Simulation summary

formula  space group  method  result
tetragonal actinium oxychloride (AcOCl)  P4/nmm, No. 129  r2SCAN shifted to the HSE06 gap  direct absorption onset at α = 1 μm⁻¹ 6.67 eV; theoretical energy difference ΔE (absorption onset minus band gap) 0.87 eV; direct absorption onset at α = 10 μm⁻¹ 7.39 eV; direct absorption coefficient at 589 nm 0.00 per μm; theoretical maximum power conversion efficiency of a 0.5 μm thick solar cell from direct absorption 0.0 %
monoclinic Br₄InKRb₂  P2/m, No. 10  r2SCAN+rVV10  convex hull distance ΔE_hull 31 meV/atom; crystal binding energy relative to isolated atoms 3.04 eV/atom; density ρ 3.56 g/cm³
rhombohedral Hf₃S₃Se₂Te  R3, No. 146  PET-OMAD-S+D3(BJ) (machine-learned potential)  volume per atom 22.2 Å^3/atom
tetragonal Ga₄Pt₃Y  P4/mmm, No. 123  DFT (LDA)  theoretical band gap E_g 0.00 eV